First-principles data

When orthorhombic calcium metaplumbate [Ima2] is calculated with DFT (r2SCAN), the unit cell volume is 278.8 Å³, the number of atoms in the cell is 20 and the volume per atom is 13.94 Å³. When rhombohedral NaRb2TlF6 [R-3] is calculated with SevenNet-0 (machine-learned potential), the unit cell volume (hexagonal axes) is 541.4 Å³, the number of atoms in the cell is 30 and the volume per atom is 18.05 Å³. We ran DFT (PBEsol) on tetragonal CdHg4Se5 [I-4] and found that its unit cell volume is 577.2 Å³, its number of formula units Z is 2 and its volume per atom is 28.86 Å³. We ran DFT (PBEsol) on hexagonal TaNbAl6 [P-6m2] and found that its unit cell volume (8 atoms) is 126.3 Å³ and its volume per atom is 15.79 Å³. We ran DFT (PBEsol) on orthorhombic Ge2GaSb3Se8 [C222] and found that its unit cell volume is 679.1 Å³, its number of formula units Z is 2 and its volume per atom is 24.25 Å³. We ran DFT (PBE) on trigonal Cs4RhAgC4 [P-3m1] and found that its unit cell volume is 304.8 Å³ and its number of atoms in the cell is 10. When benitoite-type BaSi4O9 is calculated with DFT (r2SCAN), the unit cell volume is 344.2 Å³ and the number of formula units Z is 2. When trigonal germanium(IV) nitride [P31c] is calculated with DFT-LDA, the unit cell volume is 340.8 Å³ and the number of atoms in the cell is 28. When tetragonal In7NP6 [I-4m2] is calculated with hybrid DFT (HSE06), the unit cell volume is 670.3 Å³, the number of formula units Z is 2 and the volume per atom is 23.94 Å³. We ran PBE+U on monoclinic Ba2MnOF6 [Cc] and found that its unit cell volume (40 atoms) is 618.4 Å³ and its volume per atom is 15.46 Å³. When SrCu2GeS4 [I-42m] is calculated with MACE-MPA-0 (machine-learned potential) (remark: doubtful: it relaxed to a cell whose proportions differ from the given one's by over 8%), the unit cell volume is 341.9 Å³ and the number of atoms in the cell is 16. We ran DFT (PBEsol) on tetragonal YCu2GeAs [I4mm] and found that its unit cell volume is 165.6 Å³ and its number of atoms in the cell is 10. We ran DFT (r2SCAN) on orthorhombic Ga3SiCN3 [Pmn21] and found that its unit cell volume (16 atoms) is 177.0 Å³. When SrSnSO6 [P312] is calculated with PBEsol+D3(BJ), the unit cell volume (Z = 1) is 113.2 Å³. When cubic zirconium oxide is calculated with SevenNet-l3i5 (machine-learned potential), the unit cell volume is 136.5 Å³ and the number of atoms in the cell is 12. When Hf3PtCu2 [P4/mmm] is calculated with TM (remark: doubtful: the cell isn't fully relaxed), the unit cell volume is 100.7 Å³, the number of formula units Z is 1 and the volume per atom is 16.78 Å³.